| Formula | Symmetry | Theory | net magnetization [μ_B/atom] |
|---|---|---|---|
| BiGa2S4 | P4/nnc | r2SCAN+rVV10 | 0.00 |